Computed values

ZnBeTeSe (space group R3m); HSE06; calculated smallest direct band-gap energy Eg,dir: 2.47 eV